[HSEsol] klockmannite cupric selenide in P6₃/mmc, no. 194: unit cell dimension a = 3.968 angstrom, lattice parameter c = 17.130 angstrom [experimental value: a = 3.94, c = 17.25 Å (klockmannite, approximately B18 type, subcell; superstructure a'=12a)]
[GGA-PBEsol] AlAgSeS in P3m1: frequency of the lowest Γ-point optical mode (negative values denote imaginary frequencies) = 20.32 cm^-1
[SevenNet-l3i5 (machine-learned potential)] BaPbGa4O8 in Pm: mean atomic volume = 16.3 Å^3/atom
[r²SCAN] NbS on GaAs(001): interfacial energy γ = 0.28 J/m2
[r²SCAN+rVV10] Fe3TaSe5 in P-1 (remark: the magnetic order is undecided): maximum local magnetic moment = 3.04 μB, magnetisation μ0M = 0.15 T, energy advantage of parallel spin alignment over the best alternative arrangement = -180 meV per magnetic atom
[GGA-PBEsol] Ca1 Ga1 Hf1 in P4/nmm, no. 129: frequency of the lowest Γ-point optical mode (negative values denote imaginary frequencies) = 90.35 cm^-1, phonon contribution to the basal-plane electrical resistivity at 300 K = 36.44 μΩ·cm, phonon resistivity ρph parallel to c at T = 300 K = 218.5 μΩ·cm, λ = 0.393, 300 K electron mean free path = 4.024 nm
[r²SCAN] Au2 Ga1 In1 Te4 in I4̄2m, no. 121: frequency of the lowest Γ-point optical mode (negative values denote imaginary frequencies) = 11.17 cm^-1
[PET-OMAD-S (machine-learned potential)] Ag1 Cu2 Te4 V1 in P4̄2m, no. 111: mean atomic volume = 26.6 Å^3/atom
[r²SCAN+rVV10] diyttrium trisulfide in Fddd, no. 70: total magnetic moment per atom = 0.00 μB/atom
[r²SCAN+rVV10] La3 P2 S1 in P3̄m1, no. 164: bulk modulus = 80 GPa
[r²SCAN with spin–orbit coupling] Cl12 Co1 Sc7 in R3̄, no. 148: valence-band spin splitting = 0.00 meV, valence-band spin-splitting constant = 0.00 eV Å, conduction band spin-splitting energy = 0.00 meV, spin-splitting coefficient α for conduction electrons = 0.00 eV Å
[r²SCAN] Ag2 Mg3 Sr2 in C2/m, no. 12: imaginary part of the dielectric constant due to interband transitions at 3 eV = 4.5, imaginary part of the dielectric constant due to interband transitions at 5 eV = 2.0
[r²SCAN+rVV10] amorphous Ge16Se62Te22 (remark: a learned potential made the glass; this method failed its lab check; its conductivities tend to be low): Allen-Feldman thermal conductivity at 100 K = 0.121 W m⁻¹ K⁻¹, Allen-Feldman thermal conductivity at 150 K = 0.126 W m⁻¹ K⁻¹, Allen-Feldman thermal conductivity at 200 K = 0.129 W m⁻¹ K⁻¹, Allen-Feldman thermal conductivity at 250 K = 0.130 W m⁻¹ K⁻¹, Allen-Feldman thermal conductivity at 400 K = 0.131 W m⁻¹ K⁻¹, Allen-Feldman thermal conductivity at 500 K = 0.132 W m⁻¹ K⁻¹
[EAM (force field)] Co5 Pt4 in I4/mmm, no. 139 (remark: without LO-TO splitting): highest optical phonon frequency at Γ = 249 cm^-1
[r²SCAN+rVV10, for the best-conducting or the mean polarisation] mu-Ta₆Fe₇ (remark: above a zero of ε1 at 1.14 eV that is too damped to count): Epl of the lowest plasmon mode (best-conducting or average polarization) = 21.42 eV
[GGA-PBEsol] Co12 W1 in Im3̄, no. 204: total magnetic moment per atom = 1.26 μB/atom
[r²SCAN+rVV10] Nb4 Se8 Sr1 in C2/m, no. 12: Drude plasma frequency = 0.33 eV, rms Fermi velocity ⟨v_F²⟩^(1/2) = 1.52 ×10⁵ m/s, ρ0λ product = 767 ×10⁻¹⁶ Ω m², ħω_p,min = 0.18 eV, maximum Drude plasma frequency = 0.43 eV, product of resistivity and electron mean free path along the most favourable axis = 432 ×10⁻¹⁶ Ω m²
[r²SCAN] Au3AsS3 in R3c: elastic modulus c11 = 49.0 GPa, elastic modulus c12 = 26.5 GPa, elastic modulus c13 = 29.7 GPa, elastic modulus c33 = 44.1 GPa, elastic modulus c44 = 14.0 GPa, elastic modulus c14 = 2.1 GPa
[GGA-PBEsol] Na2ZnSnSe4 in I-42m: bulk modulus = 33 GPa
[r²SCAN] Zr6ZnBi in Pm-3: Bi 6p orbital occupancy per atom = 3.6, band center ε_6p − EF of occupied Bi states = -3.83 eV
[r²SCAN] Cu2 Lu1 O4 in C2/c, no. 15, (110) facet, terminated by a half layer of Cu, with LuO beneath: isotropic surface stress f (tensile positive) = 0.1 N/m
[r²SCAN] Al1 Cr1 V4 in C2/m, no. 12: elastic modulus c44 = 90.6 GPa, elastic modulus c55 = 71.0 GPa, elastic modulus c66 = 59.9 GPa, elastic modulus c15 = -8.6 GPa, elastic modulus c25 = 0.5 GPa, elastic modulus c35 = -18.4 GPa
[HSE] GdMo16O44 in P1: calculated energy band gap = 0.62 eV
[r²SCAN] Ba1 Ir1 Zn2 in Cmcm, no. 63: imaginary part of the dielectric constant due to interband transitions at 3 eV = 9.8, imaginary part of the dielectric constant due to interband transitions at 5 eV = 4.1
[r²SCAN+U] Cl6 Cs1 K1 Np1 in P3̄1c, no. 163: local magnetic moment on Np = 2.88 μB
[r²SCAN+rVV10] Cr1 Ge1 Se3 in R3̄, no. 148: E_above_hull = 0.0 meV/atom, cohesive energy = 3.76 eV/atom, mass density = 5.34 g cm⁻³
[r²SCAN] Ga2 Pt5 in Ibam, no. 72: total magnetic moment per atom = 0.00 μB/atom
[r²SCAN with HSE06 band edges] Au2 O4 Sr1 in I4₁/a, no. 88, F_O (remark: further charges may be stable): E_ZPL (hole capture, initial charge 0) = 1.89 eV, structural relaxation energy after a defect of charge 0 captures a hole = 0.68 eV, avg. phonon energy (h⁺ capture at q = 0) = 38 meV, lower-bound estimate of the Huang–Rhys parameter S for hole trapping in charge state 0 = 17.8, classical barrier for nonradiative hole capture in charge state 0 = 0.54 eV, PL band maximum ħω_max for radiative capture of a VBM hole in charge state 0 = 1.21 eV
[HSE06+D3] titanium(II) chloride in P31m, no. 157, spin polarization neglected: calculated energy band gap = 1.59 eV
[r²SCAN] Ra3CaF8 in I4/mmm: ab-plane effective electron mass = 0.51 m0, electron effective mass me* along the c direction = 0.56 m0
[r²SCAN and r²SCAN+rVV10] WMo2Te6 in P-6m2: high-frequency relative permittivity = 14.1, ionic dielectric constant = 0.92, index of refraction = 3.76, Δn = 1.585, reflectance in the transparent region below the gap = 0.336, electronic polarizability αe = 46.5 Å³ per formula unit
[HSE] Cd1 Mg2 O3 in P3̄m1, no. 164: high-frequency relative permittivity = 3.64, index of refraction = 1.91, Δn = 0.017, reflectance in the transparent region below the gap = 0.098, electronic polarizability αe = 7.08 Å³ per formula unit